First-principles data

| crystal | symmetry | case | method | lattice thermal conductivity along the a axis within a single 100 nm grain [W/(m K)] | b-axis κph within one 100 nm crystallite [W/(m K)] | intragranular κ_lat along the c axis (grain size 100 nm) [W/(m K)] |
|---|---|---|---|---|---|---|
| BaHf(BO3)2 | #167 | T/K = 300 | DFT (r2SCAN) | 2.1 | 2.1 | 1.2 |